Simulation summary

According to r²SCAN+rVV10, Te on I's site in NaSr8N4I5 (space group P-3m1) has a room-temperature spectral width of the acceptor emission of 0.34 eV.

At the DFT (r2SCAN) level, a niobium atom occupying a tungsten lattice site in Bi₃Rh₃W₅O₂₄ (bismuth rhodium tungsten oxide) (space group #1) shows a room-temperature spectral width of the acceptor emission of 0.43 eV and a HR factor of the defect of 6.4.

According to DFT (r2SCAN), Sc on Si's site in AlSi38BC38N2 (space group Pm) has a room-temperature spectral width of the acceptor emission of 0.49 eV and a HR factor of the defect of 5.3.